DFT-PBEsol gives Zr$_{4}$Pd$_{2}$Bi$_{3}$Sb$_{3}$ in Fmm2, orthorhombic (remark: doubtful) an energy of mixing from Zr2PdSb3 and Zr2PdBi3 in the P-4m2 structure of 28.30 meV/atom.